r2SCAN+rVV10 run on WTeSe (space group Pnnm) finished: volumetric mass density = 9.30 g/cm³, formation energy ΔEcp relative to the most competing phases = 29 meV/atom, cohesive energy of the solid = 4.87 eV/atom
DFT-r2SCAN run on ordered Sr₀.₅Ca₀.₅Ag₂ (space group Imm2) finished: unscreened plasma frequency = 4.76 eV, rms band velocity at the Fermi level = 7.64 ×10⁵ m/s, product of electrical resistivity ρ and carrier mean free path λ = 17.2 ×10⁻¹⁶ Ω m², ħω_p,min = 4.25 eV, largest principal plasma frequency = 5.30 eV, ρλ product along the best axis = 14.0 ×10⁻¹⁶ Ω m²
DFT-r2SCAN run on ordered AlSe₀.₅S₀.₅, two-dimensional crystal, on the lattice of Ga2SeS finished: harmonic average of the effective mass of holes over crystal directions = 2.603 m₀
r2SCAN+rVV10 run on RhBr₃ (space group C2/m) finished: C11 = 71.7 GPa, C12 = 23.0 GPa, C13 = 9.5 GPa, C22 = 72.1 GPa, C23 = 9.9 GPa, C33 = 29.2 GPa
r2SCAN+rVV10 run on SrPb₂As₂ (space group R-3m) finished: Sr 4d projected DOS at the Fermi level (states/eV per Sr atom) = 0.001, Pb 6s projected DOS at the Fermi level (states/eV per Pb atom) = 0.001, Pb 6p projected DOS at the Fermi level (states/eV per Pb atom) = 0.002, As 4s projected DOS at the Fermi level (states/eV per As atom) = 0.001, As 4p projected DOS at the Fermi level (states/eV per As atom) = 0.005
r2SCAN+D3(BJ) run on ZnS (space group P6₃mc), at 10 GPa finished: direction-averaged optical dielectric constant = 5.481, zero-frequency electronic refractive index (directional average) = 2.341, signed birefringence (nε − nω) = 0.004 [expt.: ZnS (phase not stated) at ambient pressure: electronic permittivity 5.1 (from n squared), refractive index 2.37 (mean index); ZnS (wurtzite, P63mc) at ambient pressure: size of the birefringence 0.004 (single crystal, at 1400 nm)]
DFT-HSE06 run on Na₄Ce₃MnS₈ (space group R-3m) finished: calculated band gap = 1.14 eV
DFT-r2SCAN run on ordered Ga₁.₇₅Al₀.₂₅NP (space group P3m1) finished: mean atomic volume = 15.6 Å3/atom
DFT-HSE06 run on Mg₃BN₃ (space group P4/mmm) finished: calculated band gap = 1.26 eV
r2SCAN+rVV10 run on Ba2CaIn2P4 (space group C2/m) finished: C46 = 2.4 GPa
DFT-r2SCAN run on Ti₂Mo₂Rh (space group I4/mmm) finished: magnitude of the Mo quadrupole coupling constant = 2.05 MHz, highest-frequency Mo NQR line = 0.615 MHz, Vzz at the Rh nucleus = -6.51 ×10²¹ V/m², asymmetry parameter η of the Rh EFG tensor = 0.00
DFT-r2SCAN run on CrRuRhSi (space group F-43m) finished: Cr 3d projected DOS at the Fermi level (states/eV per Cr atom) = 1.36, Ru 4d projected DOS at the Fermi level (states/eV per Ru atom) = 1.19, Rh 4d projected DOS at the Fermi level (states/eV per Rh atom) = 0.76, Si 3p projected DOS at the Fermi level (states/eV per Si atom) = 0.16
r2SCAN+rVV10 run on CaMg₂Cl₆·12H₂O (space group R-3) finished: electron density-of-states effective mass = 0.46 m₀, conduction band effective density of states Nc at 300 K = 7.7e+18 per cm³, E_CB2 − E_CB1 = 1.37 eV, mh* = 21 m₀, mh* (DOS) = 24 m₀, effective density of states in the valence band at 300 K = 2.9e+21 per cm³
DFT-r2SCAN run on Pd₅Te (space group Cmmm) finished: Pd 4d projected DOS at the Fermi level (states/eV per Pd atom) = 0.54, Te 5s projected DOS at the Fermi level (states/eV per Te atom) = 0.071, Te 5p projected DOS at the Fermi level (states/eV per Te atom) = 0.53
r2SCAN+rVV10 run on Ag5GaTe6 (space group C2/m) finished: hyperbolic bandwidth = 0.00 eV, average interband contribution to Im(ε) in the 800–2500 nm range = 41
DFT-HSE06 run on (100) K₃La(AsO₄)₂ surface (space group P2₁), terminated by K over O, from the bulk band edges finished: surface ionization energy = 6.19 eV
MGGAC run on NiW₃B₄ (space group Cm) finished: electronic DOS in a window of about ±0.2 eV centered on the Fermi energy = 0.328 states/eV per atom
DFT-PBEsol run on ordered Sr₀.₅Ca₀.₅Y₂O₄ (space group F-43m), -2.4% biaxial strain in the (001) plane finished: CBM effective mass = 0.57 m₀
DFT-r2SCAN run on Hf3Zr2In (space group Cmmm) finished: bulk modulus K = 102 GPa
DFT-r2SCAN run on Sc₃Fe₂Si₄ (space group C2/m) finished: ΔHf = -0.65 eV/atom
DFT-r2SCAN run on La₃FeGa₃Ge₂ (space group P31m), neutral gallium-on-germanium antisite (Ga_Ge), 27-atom cell finished: average displacement of first-nearest-neighbor atoms away from the defect site = -0.021 Å, greatest distance moved by any host atom = 0.118 Å
r2SCAN+rVV10 run on CsCl-type PrCd (110) on top of rhombohedral KLaO₂ (10-14) finished: closest atomic contact across the interface = 2.40 Å, interface dipole Δ = 2.98 eV
DFT-PBEsol run on CaZn₂P₂ (space group P-3m1), +4.5% uniaxial strain along [11-20], other dimensions held finished: strain-induced change in total energy = 17.07 meV/atom, stress along the uniaxial loading direction (positive for tension) = 6.236 GPa
DFT-r2SCAN run on Fr₂KZnF₆ (space group Fm-3m) finished: ΔHf = -2.61 eV/atom
DFT-HSE06 run on Am₄ZrO₁₀ (space group R-3m) finished: calculated band gap = 0.83 eV
DFT-r2SCAN run on Ni7GaSi2 (space group I4/mmm) finished: lightness (L*) = 82, CIELAB a* = 0.00, CIE b* = 9, C*ab = 9
DFT-HSE06 run on (001) LaVO₄ surface (space group I4₁/a), 5.9 Å film finished: calculated smallest direct gap = 5.011 eV
DFT-r2SCAN run on Hf₆Rh₇Al₁₆ (space group Fm-3m) finished: lightness (L*) = 75, CIELAB a* = -5, CIE b* = -5, C*ab = 7
DFT-r2SCAN run on LaRhCuSn2 (space group P21/m) finished: calculated band gap = 0.00 eV
DFT-HSE06 run on C₁₆H₁₆Cl₂GaNO₃ (space group P-1) finished: calculated band gap = 2.49 eV
r2SCAN+rVV10 run on HgIn4P4S (space group R3m) finished: normalized first moment of the occupied P 3p projected density of states about the VBM = -2.58 eV, number of electrons in occupied 3p states per S atom = 4.9, normalized first moment of the occupied S 3p projected density of states about the VBM = -2.76 eV
r2SCAN+D3(BJ)-ATM run on ordered Rb₀.₇₅K₀.₂₅I (space group Cmmm) finished: calculated smallest direct gap = 4.525 eV